Compound  Space group  Functional  Remark  Result
CNTi$_2$  R$\bar{3}$m, rhombohedral  GFN1-xTB (tight binding)  -  volume of the unit cell (hexagonal axes) 114.2 Å³; number of atoms in the cell 12
Ta2W3Ti2  R-3m  HSEsol+SOC  -  conventional cell volume (hexagonal axes, 21 atoms) 339.1 Å³
α-Ca  -  PET-OMat-S (machine-learned potential)  -  volume of the unit cell 168.2 Å³; number of atoms in the cell 4
GaLiSe$_2$  Cm, monoclinic  PET-OMAD-S (machine-learned potential)  -  unit cell volume 183.3 Å³; number of atoms in the cell 8
O$_6$PbRu$_2$Sr  Fm$\bar{3}$m, cubic  GGA-PBEsol  -  unit cell volume (Z = 4) 481.5 Å³
CuIn$_5$PtSr  Imm2, orthorhombic  r²SCAN  -  unit cell volume (16 atoms) 372.0 Å³
2H-AsGa  -  SevenNet-0+D3(BJ) (machine-learned potential)  -  unit-cell volume (4 atoms) 91.70 Å³; volume per atom 22.92 Å³
AuBaSn$_3$  I4mm, tetragonal  GGA-PBEsol  -  unit cell volume (Z = 2) 277.2 Å³
RhTaO4  P2/c  r2SCAN+rVV10  -  unit cell volume (12 atoms) 131.3 Å³
GeMgO$_3$  C2/m, monoclinic  GGA-PBE  -  conventional cell volume 210.0 Å³; number of atoms in the cell 20
Ca$_2$CuGa  Fm$\bar{3}$m, cubic  WC  -  unit-cell volume (16 atoms) 359.6 Å³
TaRhCo2  P4/mmm  LDA  -  unit cell volume 48.97 Å³; number of atoms in the cell 4
SnSiO4  P21/c  GGA-PBEsol  -  unit-cell volume 118.2 Å³; number of atoms in the cell 12
CuS  F$\bar{4}$3m, cubic  r²SCAN  -  volume of the conventional unit cell (8 atoms) 138.4 Å³; volume per atom 17.30 Å³
AsFeO$_{48}$Si$_{22}$  P1, triclinic  r²SCAN  -  unit cell volume (72 atoms) 918.7 Å³
C15 Al$_2$Ca  -  GGA-PBE  -  volume of the conventional unit cell 514.8 Å³; number of formula units Z 8; volume per atom 21.45 Å³
Mg2Si  Fm-3m  GGA-PBE  -  cell volume V (12 atoms) 257.4 Å³
HfLaO$_5$Sc  Fddd, orthorhombic  r²SCAN  -  unit cell volume 1733 Å³; number of atoms in the cell 128
AuI$_6$InK$_2$  P4/mmm, tetragonal  GGA-PBE  -  volume of the conventional unit cell 422.2 Å³; number of atoms in the cell 10
SnGeSSe  P2/m  GGA-PBEsol  -  conventional cell volume 180.2 Å³; number of formula units Z 2
BaO$_6$PbSn$_2$  P4/mmm, tetragonal  r²SCAN  doubtful  volume of the unit cell (10 atoms) 138.7 Å³; volume per atom 13.87 Å³
orthorhombic Ba2SiO4  Pnma  rVV10  -  volume of the unit cell (28 atoms) 455.8 Å³
As$_2$CuGa$_3$Se$_2$  P$\bar{4}$m2, tetragonal  r2SCANh  -  unit cell volume 177.6 Å³; number of formula units Z 1
Nb$_8$Ta$_3$  C2/m, monoclinic  r²SCAN  -  unit-cell volume (Z = 2) 396.5 Å³